DFT results

Formula  Space group  Method  mh* (∥ b) [m_e]  Hole effective mass along c [m_e]  Hole effective mass perpendicular to the bc plane [m_e]
Y2Ag3BiS6  C2/m  DFT (r2SCAN)  0.23  0.28  21